formula	symmetry	case	functional	remark	result
Rb2PdF2Cl2	Pmm2	-	PBEsol	-	softest optical mode frequency at q = 0 (negative if unstable) 64.50 cm⁻¹; orientationally averaged electronic relative permittivity εr,∞ 2.636; directionally averaged long-wavelength refractive index 1.624
rhombohedral Al3As2Ga2P3	R3m	+1% biaxial strain in the (0001) plane	r²SCAN	-	softest optical mode frequency at q = 0 (negative if unstable) 54.07 cm⁻¹; orientationally averaged electronic relative permittivity εr,∞ 8.699; directionally averaged long-wavelength refractive index 2.949
Sc3YAlN5	I4mm	-	HSE06	-	softest optical mode frequency at q = 0 (negative if unstable) -204.0 cm⁻¹
orthorhombic silver boride Ag2B	Pnnm	-	r²SCAN	doubtful: it relaxed to a cell whose proportions differ from the given one's by over 8%	softest optical mode frequency at q = 0 (negative if unstable) -72.53 cm⁻¹
tetragonal BCuS2	I-42d	+1% uniaxial strain along [110], other dimensions held	PBEsol	-	softest optical mode frequency at q = 0 (negative if unstable) 101.2 cm⁻¹; orientationally averaged electronic relative permittivity εr,∞ 8.642; directionally averaged long-wavelength refractive index 2.940
monoclinic lithium yttrium chloride LiYCl4	C2/m	-1% uniaxial strain along [010]	PET-OMat-S+D3(BJ) (machine-learned potential)	-	softest optical mode frequency at q = 0 (negative if unstable) 74.09 cm⁻¹
orthorhombic MgO3Si	Ibam	+1.12% shear strain between [001] and [010]	PET-OMat-S (machine-learned potential)	-	softest optical mode frequency at q = 0 (negative if unstable) 23.61 cm⁻¹
Ti2C	P-3m1	-	LDA	-	softest optical mode frequency at q = 0 (negative if unstable) 265.0 cm⁻¹
tungsten sulfide WS2	-	sheet, +1% biaxial strain in its plane	r²SCAN	-	softest optical mode frequency at q = 0 (negative if unstable) 291.5 cm⁻¹
Cu3N	Pm-3m	+1.5% biaxial strain in the (001) plane	HSE06	-	softest optical mode frequency at q = 0 (negative if unstable) 104.2 cm⁻¹
hexagonal titanium niobium aluminum carbide Ti6NbAlC4	P-6m2	-	PET-MAD-S 1.6 (machine-learned potential)	-	softest optical mode frequency at q = 0 (negative if unstable) 30.00 cm⁻¹
rhombohedral magnesium cadmium zinc telluride MgCd2ZnTe4	R3m	-	SevenNet-0 (machine-learned potential)	-	softest optical mode frequency at q = 0 (negative if unstable) 24.58 cm⁻¹
Ge2Se	Cmcm	at 2 GPa	LDA	-	softest optical mode frequency at q = 0 (negative if unstable) 43.31 cm⁻¹
rhombohedral intermetallic Mo3Co3Al2	R32	-	r²SCAN	-	softest optical mode frequency at q = 0 (negative if unstable) 82.52 cm⁻¹
orthorhombic Ba2BiCaNa3P2	Amm2	-	r2SCAN+D4	-	softest optical mode frequency at q = 0 (negative if unstable) 60.42 cm⁻¹
RbNa2P	Pmmn	-	r²SCAN	-	softest optical mode frequency at q = 0 (negative if unstable) 51.51 cm⁻¹